- Ba<sub>2</sub>SeCl<sub>2</sub> [No. 164]: r²SCAN+rVV10 unit cell volume (Z = 1) 168.4 Å³
- SrNb<sub>8</sub>O<sub>14</sub> [No. 55]: DFT (r2SCAN) unit cell volume (Z = 2) 566.3 Å³
- Hf<sub>2</sub>CuIn [No. 123]: WC unit cell volume (Z = 1) 74.02 Å³
- Al<sub>2</sub>AsSb [No. 156]: MACE-MPA-0+D3(BJ) (machine-learned potential) unit cell volume 102.1 Å³, number of atoms in the cell 4, volume per atom 25.53 Å³